* Ba7H12Br2 (P-6, no. 174): DFT (r2SCAN) bulk modulus divided by modulus of rigidity 1.58, longitudinal wave velocity 3.65 km/s, transverse speed of sound 2.14 km/s, mean sound velocity vm 2.37 km/s, Debye temperature 258 K, κL,min 0.59 W m⁻¹ K⁻¹
* Hf3Zr3NiSn2 (P-62m): DFT (r2SCAN) (remark: metallic, and in good metals electrons carry most of the heat) bulk modulus divided by modulus of rigidity 1.89, longitudinal wave velocity 4.65 km/s, transverse speed of sound 2.59 km/s, mean sound velocity vm 2.88 km/s, Debye temperature 310 K, κL,min 0.72 W m⁻¹ K⁻¹
* GaTe (C2/m, no. 12): r2SCAN+rVV10 bulk modulus divided by modulus of rigidity 2.17, longitudinal wave velocity 2.45 km/s, transverse speed of sound 1.31 km/s, mean sound velocity vm 1.46 km/s, Debye temperature 136 K, κL,min 0.28 W m⁻¹ K⁻¹ [observed: GaTe (monoclinic, C2/m): Debye temperature 158 K]
* NbNi9As2 (P4/mmm, no. 123): DFT (r2SCAN) (remark: metallic, and in good metals electrons carry most of the heat) bulk modulus divided by modulus of rigidity 2.65, longitudinal wave velocity 5.74 km/s, transverse speed of sound 2.88 km/s, mean sound velocity vm 3.23 km/s, Debye temperature 425 K, κL,min 1.3 W m⁻¹ K⁻¹
* Ti4Mn2Ga5 (P2/m, no. 10): DFT (r2SCAN) (remark: metallic, and in good metals electrons carry most of the heat) bulk modulus divided by modulus of rigidity 2.15, longitudinal wave velocity 5.29 km/s, transverse speed of sound 2.83 km/s, mean sound velocity vm 3.17 km/s, Debye temperature 377 K, κL,min 0.98 W m⁻¹ K⁻¹
* Zr2TiRh2In3 (Amm2, no. 38): DFT (r2SCAN) (remark: metallic, and in good metals electrons carry most of the heat) bulk modulus divided by modulus of rigidity 2.23, longitudinal wave velocity 4.93 km/s, transverse speed of sound 2.61 km/s, mean sound velocity vm 2.92 km/s, Debye temperature 324 K, κL,min 0.79 W m⁻¹ K⁻¹
* Co21In2B6 (Fm-3m, no. 225): DFT (r2SCAN) (remark: metallic, and in good metals electrons carry most of the heat) bulk modulus divided by modulus of rigidity 2.84, longitudinal wave velocity 5.85 km/s, transverse speed of sound 2.86 km/s, mean sound velocity vm 3.22 km/s, Debye temperature 443 K, κL,min 1.4 W m⁻¹ K⁻¹
* Mg3Cu8Sn (R3m, no. 160): DFT (r2SCAN) (remark: metallic, and in good metals electrons carry most of the heat) bulk modulus divided by modulus of rigidity 2.47, longitudinal wave velocity 4.96 km/s, transverse speed of sound 2.55 km/s, mean sound velocity vm 2.85 km/s, Debye temperature 351 K, κL,min 0.96 W m⁻¹ K⁻¹
* AgCuS (Pnma, no. 62): DFT (r2SCAN) bulk modulus divided by modulus of rigidity 2.67, longitudinal wave velocity 3.37 km/s, transverse speed of sound 1.68 km/s, mean sound velocity vm 1.89 km/s, Debye temperature 215 K, κL,min 0.55 W m⁻¹ K⁻¹
* TiCoPtAl (F-43m, no. 216): DFT (r2SCAN) (remark: metallic, and in good metals electrons carry most of the heat) bulk modulus divided by modulus of rigidity 2.09, longitudinal wave velocity 5.62 km/s, transverse speed of sound 3.04 km/s, mean sound velocity vm 3.39 km/s, Debye temperature 419 K, κL,min 1.1 W m⁻¹ K⁻¹
* Ca4Ga3Sn (Pmm2, no. 25): DFT (r2SCAN) (remark: metallic, and in good metals electrons carry most of the heat) bulk modulus divided by modulus of rigidity 1.45, longitudinal wave velocity 4.63 km/s, transverse speed of sound 2.78 km/s, mean sound velocity vm 3.07 km/s, Debye temperature 303 K, κL,min 0.62 W m⁻¹ K⁻¹
* YFe2B6 (Immm, no. 71): DFT (r2SCAN) (remark: metallic, and in good metals electrons carry most of the heat) bulk modulus divided by modulus of rigidity 1.26, longitudinal wave velocity 8.92 km/s, transverse speed of sound 5.54 km/s, mean sound velocity vm 6.10 km/s, Debye temperature 877 K, κL,min 2.6 W m⁻¹ K⁻¹
* C24H18Cl4N2O8 (P-1, no. 2): r2SCAN+rVV10 bulk modulus divided by modulus of rigidity 2.52, longitudinal wave velocity 3.96 km/s, transverse speed of sound 2.02 km/s, mean sound velocity vm 2.26 km/s, Debye temperature 310 K, κL,min 0.94 W m⁻¹ K⁻¹
* Nb2VAlB8 (P6/mmm, no. 191): DFT (r2SCAN) (remark: metallic, and in good metals electrons carry most of the heat) bulk modulus divided by modulus of rigidity 1.37, longitudinal wave velocity 9.56 km/s, transverse speed of sound 5.82 km/s, mean sound velocity vm 6.43 km/s, Debye temperature 930 K, κL,min 2.8 W m⁻¹ K⁻¹
* Sr2BiGaTe5 (Cmc21, no. 36): r2SCAN+rVV10 bulk modulus divided by modulus of rigidity 2.02, longitudinal wave velocity 3.15 km/s, transverse speed of sound 1.72 km/s, mean sound velocity vm 1.92 km/s, Debye temperature 178 K, κL,min 0.35 W m⁻¹ K⁻¹
* BaAs (P-6m2, no. 187): r2SCAN+rVV10 bulk modulus divided by modulus of rigidity 2.05, longitudinal wave velocity 3.46 km/s, transverse speed of sound 1.88 km/s, mean sound velocity vm 2.10 km/s, Debye temperature 190 K, κL,min 0.37 W m⁻¹ K⁻¹
* Zr3SnO8 (P-43m): DFT (r2SCAN) bulk modulus divided by modulus of rigidity 4.98, longitudinal wave velocity 6.66 km/s, transverse speed of sound 2.65 km/s, mean sound velocity vm 3.00 km/s, Debye temperature 399 K, κL,min 1.3 W m⁻¹ K⁻¹
* CoFeSe4 (P2/m, no. 10): r2SCAN+rVV10 (remark: metallic, and in good metals electrons carry most of the heat) bulk modulus divided by modulus of rigidity 2.34, longitudinal wave velocity 3.53 km/s, transverse speed of sound 1.85 km/s, mean sound velocity vm 2.06 km/s, Debye temperature 232 K, κL,min 0.57 W m⁻¹ K⁻¹
* LaTiGe (P4/nmm, no. 129): DFT (r2SCAN) (remark: metallic, and in good metals electrons carry most of the heat) bulk modulus divided by modulus of rigidity 1.60, longitudinal wave velocity 4.42 km/s, transverse speed of sound 2.58 km/s, mean sound velocity vm 2.86 km/s, Debye temperature 296 K, κL,min 0.64 W m⁻¹ K⁻¹
* Y3Mg3Zn2Ga (P-62m, no. 189): DFT (r2SCAN) (remark: metallic, and in good metals electrons carry most of the heat) bulk modulus divided by modulus of rigidity 1.99, longitudinal wave velocity 4.76 km/s, transverse speed of sound 2.62 km/s, mean sound velocity vm 2.92 km/s, Debye temperature 307 K, κL,min 0.69 W m⁻¹ K⁻¹
* Sr2CaNpO6 (P21/c, no. 14): DFT (r2SCAN) bulk modulus divided by modulus of rigidity 2.10, longitudinal wave velocity 5.47 km/s, transverse speed of sound 2.95 km/s, mean sound velocity vm 3.30 km/s, Debye temperature 397 K, κL,min 1.0 W m⁻¹ K⁻¹
* Sr3LaMn2Ti2O12 (P1): r2SCAN+U bulk modulus divided by modulus of rigidity 1.86, longitudinal wave velocity 7.32 km/s, transverse speed of sound 4.10 km/s, mean sound velocity vm 4.56 km/s, Debye temperature 598 K, κL,min 1.7 W m⁻¹ K⁻¹
* Rh3PdGe4 (Pm, no. 6): DFT (r2SCAN) (remark: metallic, and in good metals electrons carry most of the heat) bulk modulus divided by modulus of rigidity 2.22, longitudinal wave velocity 5.28 km/s, transverse speed of sound 2.80 km/s, mean sound velocity vm 3.13 km/s, Debye temperature 375 K, κL,min 0.98 W m⁻¹ K⁻¹
* Mg6AgGa5 (Cmmm, no. 65): DFT (r2SCAN) (remark: metallic, and in good metals electrons carry most of the heat) bulk modulus divided by modulus of rigidity 2.26, longitudinal wave velocity 4.48 km/s, transverse speed of sound 2.36 km/s, mean sound velocity vm 2.64 km/s, Debye temperature 298 K, κL,min 0.74 W m⁻¹ K⁻¹
* MgRhGa (I4mm, no. 107): DFT (r2SCAN) (remark: metallic, and in good metals electrons carry most of the heat) bulk modulus divided by modulus of rigidity 1.91, longitudinal wave velocity 4.90 km/s, transverse speed of sound 2.72 km/s, mean sound velocity vm 3.03 km/s, Debye temperature 363 K, κL,min 0.93 W m⁻¹ K⁻¹
* AgMnAuO4 (Imma): r2SCAN+U bulk modulus divided by modulus of rigidity 4.26, longitudinal wave velocity 4.59 km/s, transverse speed of sound 1.94 km/s, mean sound velocity vm 2.20 km/s, Debye temperature 281 K, κL,min 0.87 W m⁻¹ K⁻¹
* La2Ni2Zn3Al (Cm, no. 8): DFT (r2SCAN) (remark: metallic, and in good metals electrons carry most of the heat) bulk modulus divided by modulus of rigidity 2.35, longitudinal wave velocity 4.20 km/s, transverse speed of sound 2.19 km/s, mean sound velocity vm 2.45 km/s, Debye temperature 275 K, κL,min 0.68 W m⁻¹ K⁻¹
* Mo3Se4 (R-3): DFT (r2SCAN) (remark: metallic, and in good metals electrons carry most of the heat) bulk modulus divided by modulus of rigidity 1.55, longitudinal wave velocity 3.02 km/s, transverse speed of sound 1.78 km/s, mean sound velocity vm 1.97 km/s, Debye temperature 209 K, κL,min 0.46 W m⁻¹ K⁻¹ [observed: Debye temperature 177 K (Chevrel phase, ceramic, calorimetric, nominal Mo6.3Se8 sample, heat pulse calorimetry)]
* ZrIr5 (Cmmm, no. 65): DFT (r2SCAN) (remark: metallic, and in good metals electrons carry most of the heat) bulk modulus divided by modulus of rigidity 1.76, longitudinal wave velocity 5.31 km/s, transverse speed of sound 3.02 km/s, mean sound velocity vm 3.36 km/s, Debye temperature 404 K, κL,min 1.0 W m⁻¹ K⁻¹
* cubic antiperovskite Sr3AsN: r2SCAN+rVV10 bulk modulus divided by modulus of rigidity 1.23, longitudinal wave velocity 5.00 km/s, transverse speed of sound 3.12 km/s, mean sound velocity vm 3.44 km/s, Debye temperature 346 K, κL,min 0.71 W m⁻¹ K⁻¹
* Y(CH3ON)2(HCO2)3 (C2, no. 5): DFT (r2SCAN) bulk modulus divided by modulus of rigidity 2.47, longitudinal wave velocity 5.28 km/s, transverse speed of sound 2.71 km/s, mean sound velocity vm 3.03 km/s, Debye temperature 421 K, κL,min 1.3 W m⁻¹ K⁻¹
* SrIn2Sn (P21/m, no. 11): DFT (r2SCAN) (remark: metallic, and in good metals electrons carry most of the heat) bulk modulus divided by modulus of rigidity 3.06, longitudinal wave velocity 3.00 km/s, transverse speed of sound 1.43 km/s, mean sound velocity vm 1.61 km/s, Debye temperature 152 K, κL,min 0.33 W m⁻¹ K⁻¹